CaLu2AlO [P4/mmm]
functional: SevenNet-0 (machine-learned potential)
lowest optical phonon frequency at Γ (imaginary shown as negative): 69.84 cm^-1

K2BaMo2O8 [No. 166], uniaxial ε_[1-100] = +2%, ε⊥ = 0
functional: PBEsol
lowest optical phonon frequency at Γ (imaginary shown as negative): -41.12 cm^-1
mean electronic dielectric constant ε∞: 3.085
static refractive index n(0) averaged over directions: 1.756

Sb2InSn [No. 123]
functional: HSE06
lowest optical phonon frequency at Γ (imaginary shown as negative): 24.71 cm^-1

TaVS5 [No. 2]
functional: r2SCAN
lowest optical phonon frequency at Γ (imaginary shown as negative): 69.81 cm^-1

YInO3 [Pnma], +1.6% biaxial strain in the (010) plane
functional: r2SCAN
lowest optical phonon frequency at Γ (imaginary shown as negative): -55.69 cm^-1
mean electronic dielectric constant ε∞: 4.260
static refractive index n(0) averaged over directions: 2.064

TaNbCN [P-3m1]
functional: PBEsol
lowest optical phonon frequency at Γ (imaginary shown as negative): 90.12 cm^-1
phonon-limited basal-plane resistivity at room temperature: 34.51 micro-ohm cm
ρc (phonon-limited, 300 K): 77.72 micro-ohm cm
e-ph coupling constant: 0.661
mean free path of electrons at room temperature: 3.026 nm

Zr2N [No. 141], biaxially strained by +3% in the (001) plane
functional: PET-OMat-S (machine-learned potential)
lowest optical phonon frequency at Γ (imaginary shown as negative): 149.3 cm^-1

Hf2Ti3Pt [R-3m]
functional: PBEsol
lowest optical phonon frequency at Γ (imaginary shown as negative): 80.05 cm^-1